First-principles data

| crystal | symmetry | method | E_hull [meV per atom] | E_coh per atom [eV atom⁻¹] | DOS at EF [per eV per atom] | bare electronic specific heat coefficient γ [mJ/(mol K²)] | mass per unit volume [g/cm3] |
|---|---|---|---|---|---|---|---|
| tetragonal CuTiZr | P4/mmm | r2SCAN | 32 | 4.85 | 0.52 | 3.66 | 6.51 |